Computed values

InF3 in R-3c; PET-OMAD-S (machine-learned potential); unit cell volume (hexagonal axes, Z = 6) 367.4 Å³; volume per atom 15.31 Å³
Mg3ZnIn4As4Se4 in R3m; SOGGA; unit cell volume (hexagonal axes) 1281 Å³; number of formula units Z 3; volume per atom 26.68 Å³
HgIn4As4Se in R3m, No. 160; r²SCAN+rVV10; unit cell volume (hexagonal axes, Z = 3) 849.3 Å³
SrLa2SnO6 in R-3, No. 148; WC; unit cell volume (hexagonal axes) 471.1 Å³; number of formula units Z 3; volume per atom 15.70 Å³
zinc-blende GaN in F-43m; BEEF-vdW; unit cell volume 95.06 Å³; number of atoms in the cell 8
cubic perovskite RbMgF3; PBEsol; unit cell volume (5 atoms) 67.07 Å³
TaNb2Mo3Al2 in C2, No. 5; r²SCAN+D3(BJ)-ATM; unit cell volume 257.2 Å³; number of formula units Z 2; volume per atom 16.08 Å³
AuZn3 in Pmm2; AM05; unit cell volume 57.66 Å³; number of atoms in the cell 4
La2AgAuGa4 in Amm2, No. 38; r²SCAN+SOC; unit cell volume (Z = 2) 337.4 Å³
CuMn2GeO6 in R3, No. 146; PBEsol; unit cell volume (hexagonal axes, Z = 3) 288.7 Å³
Fe3CoNi8 in Cmmm, No. 65; PET-OMat-S (machine-learned potential); unit cell volume 264.0 Å³; number of atoms in the cell 24
alpha-Ti3C2Si; PBEsol; unit cell volume 140.9 Å³; number of atoms in the cell 12